## β-AgVO3 in Cm, at T = 300 K
r²SCAN results
cubic forces at classical thermal displacements percent of harmonic: 16
four phonon percent of heat carrying phonons scattering: 13
tunnelling percent of conductivity: 42

## ScAl7N8 in Cm, at 300 K
r²SCAN results
cubic forces at classical thermal displacements percent of harmonic: 12
four phonon percent of heat carrying phonons scattering: 2

## ZnAlCrS4 in Imma, at 600 K
r²SCAN results
cubic forces at classical thermal displacements percent of harmonic: 24
four phonon percent of heat carrying phonons scattering: 9
tunnelling percent of conductivity: 5

## trigonal BaTaNbS6 in P3, at T = 300 K
r2SCAN+rVV10 results
cubic forces at classical thermal displacements percent of harmonic: 19
four phonon percent of heat carrying phonons scattering: 15
tunnelling percent of conductivity: 23

## SrZnPF in P4/nmm, at 600 K
r²SCAN results
cubic forces at classical thermal displacements percent of harmonic: 30
four phonon percent of heat carrying phonons scattering: 13
tunnelling percent of conductivity: 9

## TiRhBi in F-43m, at 300 K
r²SCAN results
cubic forces at classical thermal displacements percent of harmonic: 16
four phonon percent of heat carrying phonons scattering: 9
tunnelling percent of conductivity: 0.00

## orthorhombic RbNd2CuS4 in Cmcm, at T = 600 K
r²SCAN results
cubic forces at classical thermal displacements percent of harmonic: 30
four phonon percent of heat carrying phonons scattering: 21
tunnelling percent of conductivity: 18

## hexagonal Sc4SbN3 in P6_3/mmc, at T = 300 K
r²SCAN results
cubic forces at classical thermal displacements percent of harmonic: 13
four phonon percent of heat carrying phonons scattering: 3
tunnelling percent of conductivity: 2

## monoclinic Cu2HgGeSe2S2 in C2, at T = 300 K
r²SCAN results
cubic forces at classical thermal displacements percent of harmonic: 23
four phonon percent of heat carrying phonons scattering: 25
tunnelling percent of conductivity: 7

## KPdPS4 in P42/mnm, at 300 K
r2SCAN+rVV10 results
cubic forces at classical thermal displacements percent of harmonic: 17
four phonon percent of heat carrying phonons scattering: 18
tunnelling percent of conductivity: 28

## rhombohedral La4Ti3O12 in R-3, at T = 600 K
r²SCAN results
cubic forces at classical thermal displacements percent of harmonic: 19
four phonon percent of heat carrying phonons scattering: 21
tunnelling percent of conductivity: 50

## La2OSeF2 in P63/m, at 300 K
r²SCAN results
cubic forces at classical thermal displacements percent of harmonic: 16
four phonon percent of heat carrying phonons scattering: 5
tunnelling percent of conductivity: 13

## monoclinic Sr2SnSbAs in P2_1/m, at T = 600 K
r2SCAN+rVV10 results
cubic forces at classical thermal displacements percent of harmonic: 29
four phonon percent of heat carrying phonons scattering: 12
tunnelling percent of conductivity: 15

## trigonal Cu2ScGaO4 in P-3m1, at T = 300 K
r²SCAN results
cubic forces at classical thermal displacements percent of harmonic: 18
four phonon percent of heat carrying phonons scattering: 11
tunnelling percent of conductivity: 2

## hexagonal MnInO3 in P6_3cm, at T = 600 K
r2SCAN+U results
cubic forces at classical thermal displacements percent of harmonic: 23
four phonon percent of heat carrying phonons scattering: 15
tunnelling percent of conductivity: 30

## Fe3B7O13Cl in R3c, at 300 K
r2SCAN+U results
cubic forces at classical thermal displacements percent of harmonic: 10
four phonon percent of heat carrying phonons scattering: 5
tunnelling percent of conductivity: 6

## monoclinic Nd2MgSnO6 in P2_1/c, at T = 600 K
r²SCAN results
cubic forces at classical thermal displacements percent of harmonic: 21
four phonon percent of heat carrying phonons scattering: 11
tunnelling percent of conductivity: 20

## tetragonal Ba2Sr2BiSbO in I4mm, at T = 300 K
r2SCAN+rVV10 results
cubic forces at classical thermal displacements percent of harmonic: 17
four phonon percent of heat carrying phonons scattering: 21
tunnelling percent of conductivity: 7

## monoclinic MnP2O7 in P2_1, at T = 600 K
r2SCAN+U results
cubic forces at classical thermal displacements percent of harmonic: 18
four phonon percent of heat carrying phonons scattering: 28
tunnelling percent of conductivity: 24

## Ca2ZnAsP in Cmc21, at 600 K
r²SCAN results
cubic forces at classical thermal displacements percent of harmonic: 27
four phonon percent of heat carrying phonons scattering: 11
tunnelling percent of conductivity: 16

## trigonal Li3CeSb2 in P-3m1, at T = 300 K
r²SCAN results
cubic forces at classical thermal displacements percent of harmonic: 20
four phonon percent of heat carrying phonons scattering: 17
tunnelling percent of conductivity: 3

## monoclinic Y2IrO6 in P2_1/c, at T = 600 K
r²SCAN results
cubic forces at classical thermal displacements percent of harmonic: 22
four phonon percent of heat carrying phonons scattering: 11
tunnelling percent of conductivity: 24

## monoclinic K3BS3 in P2_1/c, at T = 300 K
r2SCAN+rVV10 results
cubic forces at classical thermal displacements percent of harmonic: 21
four phonon percent of heat carrying phonons scattering: 18
tunnelling percent of conductivity: 51

## Sr2PbZrO6 in P21/c, at 600 K
r²SCAN results
cubic forces at classical thermal displacements percent of harmonic: 23
four phonon percent of heat carrying phonons scattering: 15
tunnelling percent of conductivity: 30